First-principles data

formula & symmetry & theory & remark & result \\
\hline
FeOF & Pmn21 & DFT-PBE & - & unit cell volume 66.90 Å³; number of formula units Z 2 \\
Zn$_{4}$OTe$_{3}$ & P-43m, no. 215 & SevenNet-0 (machine-learned potential) & - & unit cell volume (Z = 1) 198.3 Å³; volume per atom 24.79 Å³ \\
WTiSi$_{2}$ & Pmn2$_{1}$, no. 31 & PET-MAD-S 1.6 (machine-learned potential) & doubtful: it relaxed to a cell whose proportions differ from the given one's by over 8% & unit cell volume (8 atoms) 114.3 Å³ \\
NbVIr$_{2}$Ge$_{2}$ & Pm, no. 6 & DFT-r2SCAN & - & unit cell volume 409.9 Å³; number of atoms in the cell 24 \\